Calculated properties

DFT (r2SCAN) gives Sc4Ag2ZnIn (space group R-3m, No. 166) a DOS(EF) of 0.66 per eV per atom.

DFT (r2SCAN) gives CaIrSb2 (space group P4/nmm) a DOS(EF) of 0.38 per eV per atom.

DFT (r2SCAN) gives Mg5Rh2AgBi2 (space group P4/mbm, No. 127) a DOS(EF) of 0.36 per eV per atom.

DFT (r2SCAN) predicts that Sc4SnSe3 (space group I4/mmm, No. 139) has a DOS(EF) of 0.44 per eV per atom.

DFT (r2SCAN) gives U3Ir3Sb4 (space group I-43d) a DOS(EF) of 0.85 per eV per atom.

DFT (r2SCAN) predicts that Ta6Mo3Fe (space group P2_1/m, No. 11) has a DOS(EF) of 0.64 per eV per atom.

DFT (r2SCAN) gives Ca4Mg3Zn2 (space group C2/m) a DOS(EF) of 0.66 per eV per atom.

DFT (r2SCAN) gives Sr2PdZn2 (space group Amm2, No. 38) a DOS(EF) of 0.51 per eV per atom.

r²SCAN+rVV10 gives Y6Bi2SbSe3 (space group C2/m) a DOS(EF) of 0.40 per eV per atom.

DFT (r2SCAN) predicts that Ni5Al2Ge (space group I4/mmm, No. 139) has a DOS(EF) of 0.49 per eV per atom.

DFT (r2SCAN) gives Pd5Cu4Au (space group P4/mmm, No. 123) a DOS(EF) of 0.59 per eV per atom.

DFT (r2SCAN) predicts that Y6CuAu5 (space group Cmmm, No. 65) has a DOS(EF) of 0.57 per eV per atom.